Simulation summary

r2SCAN gives calcium platinum boride (CaPt6B2) [P6/mmm] a unit-cell volume (9 atoms) of 146.9 Å³.